At the r²SCAN+U level, MnGe2F6 in P2_1/c shows an average Bader volume of Mn of 10.2 Å³, an average Bader volume of Ge of 20.8 Å³ and an average Bader volume of F of 16.1 Å³.
According to DFT-r2SCAN, Ca5Cu2Ag in I4/mcm has an average Bader volume of Ca of 17.9 Å³, an average Bader volume of Cu of 36.7 Å³ and an average Bader volume of Ag of 58.3 Å³.
At the DFT-r2SCAN level, Rb2KGa3F12 in R-3m shows an average Bader volume of Rb of 28.2 Å³, an average Bader volume of K of 18.1 Å³, an average Bader volume of Ga of 6.5 Å³ and an average Bader volume of F of 15.1 Å³.
At the DFT-r2SCAN level, Pu2Ir3Zn in R-3m shows an average Bader volume of Pu of 18.5 Å³, an average Bader volume of Ir of 19.4 Å³ and an average Bader volume of Zn of 11.5 Å³.